Computed values

At the PET-OMAD-S (machine-learned potential) level, Au2C3SeS2 [P-1] shows a unit cell volume (Z = 2) of 288.6 Å³ and a volume per atom of 18.03 Å³.
According to PET-OMat-S (machine-learned potential), B2 CuPd has a unit cell volume (Z = 1) of 27.23 Å³.
According to r2SCAN+rVV10, SnMnS₂ [Pmn2₁] has a unit cell volume (Z = 20) of 1858 Å³ and a volume per atom of 23.22 Å³.
At the r²SCAN level, Sc₆O [P3̄1m] shows a unit cell volume of 146.3 Å³ and a number of formula units Z of 1.
At the PET-OMAD-S+D3(BJ) (machine-learned potential) level, GaInN₂ [P3m1] shows a unit cell volume (8 atoms) of 105.4 Å³.
According to r²SCAN, FrPdAtO6 [P312] has a unit cell volume of 170.8 Å³ and a number of atoms in the cell of 9.
According to PBEsol, CoFeCrScO₆ [R3] has a unit cell volume (hexagonal axes, 30 atoms) of 291.1 Å³.
At the PBEsol level, ZrGe₃O₈ [C222] shows a unit cell volume (24 atoms) of 275.1 Å³.
At the MACE-MPA-0 (machine-learned potential) level, Sr4Cu3NiGe2Si2 [Fmm2] shows a unit cell volume (48 atoms) of 1082 Å³.
According to PBEsol, WV₃ [Fm3̄m] has a unit cell volume of 217.4 Å³ and a number of formula units Z of 4.
At the r2SCAN+rVV10 level, CoBTe₃ [P3̄] shows a unit cell volume of 1342 Å³, a number of atoms in the cell of 60 and a volume per atom of 22.36 Å³.
At the PBE level, Ta [I4/mmm] shows a unit cell volume of 37.26 Å³ and a number of atoms in the cell of 2.
According to PBEsol, AlGa₂PSe₃ [Cm] has a unit cell volume of 322.4 Å³ and a number of atoms in the cell of 14.
At the r2SCAN+rVV10 level, potassium bismuth disulfide (KBiS₂) [C2/c] shows a unit cell volume (16 atoms) of 462.9 Å³.
According to PBE+D3(BJ), CdI2-type hafnium(IV) sulfide has a unit cell volume of 64.68 Å³ and a number of atoms in the cell of 3.
According to PET-MAD-S 1.6 (machine-learned potential), SnBiAuPt [P3m1] has a unit cell volume (4 atoms) of 93.01 Å³.
At the r²SCAN level, Ba4Ag2O [P21/m] shows a unit cell volume (Z = 2) of 556.9 Å³.
According to PBEsol, tetragonal palladous oxide has a unit cell volume (4 atoms) of 49.61 Å³ and a volume per atom of 12.40 Å³.
At the r2SCAN+rVV10 level, CdErCsTe₃ [Cmcm] shows a unit cell volume of 874.6 Å³ and a number of atoms in the cell of 24.
According to PET-OMat-S (machine-learned potential), Al₂PtIrMg₄ [P6̄m2] has a unit cell volume of 143.0 Å³, a number of formula units Z of 1 and a volume per atom of 17.87 Å³.
According to r2SCAN+rVV10, SnNpRb₂Te₄ [P2/m] has a unit cell volume of 303.8 Å³ and a number of formula units Z of 1.
At the SevenNet-l3i5 (machine-learned potential) level, chalcopyrite magnesium silicon arsenide shows a unit cell volume of 385.6 Å³ and a number of atoms in the cell of 16.
At the r²SCAN level, IrK₃O₂ [P4₂/mnm] shows a unit cell volume of 271.1 Å³ and a number of atoms in the cell of 12.
According to MACE-MPA-0 (machine-learned potential), Sn₂Cu₃Co₃ [Pmmm] has a unit cell volume of 108.0 Å³, a number of atoms in the cell of 8 and a volume per atom of 13.50 Å³.